{"formula": "YbHg3", "sg": "P63/mmc", "xc": "r2SCAN", "% change in a per 1% change in cell volume": 0.37, "per cent change in c-axis length for a unit-cell volume change of 1 per cent": 0.27}